DFT results

## VCrMn2 in Fm-3m
r²SCAN results
average net Bader charge per V atom: 0.57 e
average net Bader charge per Cr atom: 0.11 e
average net Bader charge per Mn atom: -0.34 e

## intermetallic ZrTiPd2Sn2 in Pm
r²SCAN results
average net Bader charge per Zr atom: 1.66 e
average net Bader charge per Ti atom: 1.47 e
average net Bader charge per Pd atom: -1.45 e
average net Bader charge per Sn atom: -0.11 e

## Yb2Zn3Ge3 (ytterbium zinc germanide) in C2/m
r²SCAN results
average net Bader charge per Yb atom: 1.40 e
average net Bader charge per Zn atom: 0.11 e
average net Bader charge per Ge atom: -1.05 e

## Hf3ZrAl2 in Fmm2
r²SCAN results
average net Bader charge per Hf atom: 0.59 e
average net Bader charge per Zr atom: 0.89 e
average net Bader charge per Al atom: -1.33 e

## intermetallic Zr4VFe5 in P4/mmm
r²SCAN results
average net Bader charge per Zr atom: 1.21 e
average net Bader charge per V atom: 0.73 e
average net Bader charge per Fe atom: -1.11 e

## Cu2CdSiSe2S2 in C2
r²SCAN results
average net Bader charge per Cu atom: 0.48 e
average net Bader charge per Cd atom: 0.89 e
average net Bader charge per Si atom: 2.38 e
average net Bader charge per Se atom: -0.96 e
average net Bader charge per S atom: -1.15 e

## KHgF3 (potassium mercury fluoride) in Pm-3m
r²SCAN results
average net Bader charge per K atom: 0.93 e
average net Bader charge per Hg atom: 1.32 e
average net Bader charge per F atom: -0.75 e

## CaMg2Pd2As2 (calcium magnesium palladium arsenide) in R-3m
r²SCAN results
average net Bader charge per Ca atom: 1.44 e
average net Bader charge per Mg atom: 1.60 e
average net Bader charge per Pd atom: -1.01 e
average net Bader charge per As atom: -1.30 e

## Cs2CdCl3F in Immm
r²SCAN+rVV10 results
average net Bader charge per Cs atom: 0.86 e
average net Bader charge per Cd atom: 1.32 e
average net Bader charge per Cl atom: -0.75 e
average net Bader charge per F atom: -0.80 e

## RbHg5Br11 (rubidium mercury bromide) in C2/m
r²SCAN+rVV10 results
average net Bader charge per Rb atom: 0.87 e
average net Bader charge per Hg atom: 0.71 e
average net Bader charge per Br atom: -0.40 e

## Ca2Pd4AgSb3 in P-4m2
r²SCAN results
average net Bader charge per Ca atom: 1.47 e
average net Bader charge per Pd atom: -0.65 e
average net Bader charge per Ag atom: -0.10 e
average net Bader charge per Sb atom: -0.08 e

## intermetallic Ca4PtAu2 in R-3m
r²SCAN results
average net Bader charge per Ca atom: 1.34 e
average net Bader charge per Pt atom: -1.75 e
average net Bader charge per Au atom: -1.81 e

## K2Se2S in Cmc21
r²SCAN+rVV10 results
average net Bader charge per K atom: 0.80 e
average net Bader charge per Se atom: -0.60 e
average net Bader charge per S atom: -0.41 e

## BaZn(BO3)F in P-6
r²SCAN results
average net Bader charge per Ba atom: 1.68 e
average net Bader charge per Zn atom: 1.37 e
average net Bader charge per B atom: 2.40 e
average net Bader charge per O atom: -1.54 e
average net Bader charge per F atom: -0.84 e

## BaSn(SO4)2 in P-3
r²SCAN results
average net Bader charge per Ba atom: 1.72 e
average net Bader charge per Sn atom: 1.64 e
average net Bader charge per S atom: 4.05 e
average net Bader charge per O atom: -1.43 e

## BaAgZnF7 (barium silver zinc fluoride) in P21/c
r²SCAN results
average net Bader charge per Ag atom: 1.57 e
average net Bader charge per Ba atom: 1.77 e
average net Bader charge per Zn atom: 1.53 e
average net Bader charge per F atom: -0.70 e

## K6YbBr8 (potassium ytterbium bromide) in Fm-3m
r²SCAN+rVV10 results
average net Bader charge per K atom: 0.84 e
average net Bader charge per Yb atom: 1.54 e
average net Bader charge per Br atom: -0.82 e

## Na4SrSb2 (sodium strontium antimonide) in R-3m
r²SCAN+rVV10 results
average net Bader charge per Na atom: 0.77 e
average net Bader charge per Sr atom: 1.38 e
average net Bader charge per Sb atom: -2.24 e

## WMoO6 (tungsten molybdenum oxide) in R3m
r²SCAN results
average net Bader charge per W atom: 3.15 e
average net Bader charge per Mo atom: 2.93 e
average net Bader charge per O atom: -1.01 e

## Cu(OH)Cl in P21/c
r²SCAN+U+rVV10 results
average net Bader charge per Cu atom: 1.19 e
average net Bader charge per O atom: -1.17 e
average net Bader charge per H atom: 0.61 e
average net Bader charge per Cl atom: -0.63 e

## Ta3Nb in Fm-3m
r²SCAN results
average net Bader charge per Ta atom: -0.07 e
average net Bader charge per Nb atom: 0.22 e

## intermetallic Sr6IrCu in C2/m
r²SCAN+rVV10 results
average net Bader charge per Sr atom: 0.83 e
average net Bader charge per Ir atom: -3.00 e
average net Bader charge per Cu atom: -2.01 e

## Sr2CaYTe4 (strontium calcium yttrium telluride) in P2/m
r²SCAN+rVV10 results
average net Bader charge per Sr atom: 1.43 e
average net Bader charge per Ca atom: 1.45 e
average net Bader charge per Y atom: 1.76 e
average net Bader charge per Te atom: -1.52 e

## intermetallic W2MoAl in Ama2
r²SCAN results
average net Bader charge per W atom: -0.67 e
average net Bader charge per Mo atom: -0.20 e
average net Bader charge per Al atom: 1.54 e

## intermetallic YMg5Ag2 in Immm
r²SCAN results
average net Bader charge per Y atom: 1.51 e
average net Bader charge per Mg atom: 1.03 e
average net Bader charge per Ag atom: -3.20 e

## intermetallic Ba10SrCa6 in C2/m
r²SCAN results
average net Bader charge per Ba atom: 0.45 e
average net Bader charge per Sr atom: 0.52 e
average net Bader charge per Ca atom: -0.84 e

## KAl3Si3O10(OH)2 in Cc
r²SCAN results
average net Bader charge per K atom: 0.90 e
average net Bader charge per Al atom: 2.59 e
average net Bader charge per H atom: 0.59 e
average net Bader charge per Si atom: 3.34 e
average net Bader charge per O atom: -1.66 e

## intermetallic FeRhPt in Cmcm
r²SCAN results
average net Bader charge per Fe atom: 0.79 e
average net Bader charge per Rh atom: -0.32 e
average net Bader charge per Pt atom: -0.47 e

## intermetallic CaPd4Zn2Al in R-3m
r²SCAN results
average net Bader charge per Ca atom: 1.40 e
average net Bader charge per Pd atom: -0.97 e
average net Bader charge per Zn atom: 0.29 e
average net Bader charge per Al atom: 1.90 e

## intermetallic RuPd7 in Fm-3m
r²SCAN results
average net Bader charge per Ru atom: 0.40 e
average net Bader charge per Pd atom: -0.06 e

## intermetallic Sc2Mg2Ti in I4/mmm
r²SCAN results
average net Bader charge per Sc atom: 0.96 e
average net Bader charge per Mg atom: -0.29 e
average net Bader charge per Ti atom: -1.35 e

## intermetallic MnNiPdGa in F-43m
r²SCAN results
average net Bader charge per Mn atom: 0.79 e
average net Bader charge per Ni atom: -0.32 e
average net Bader charge per Pd atom: -0.82 e
average net Bader charge per Ga atom: 0.35 e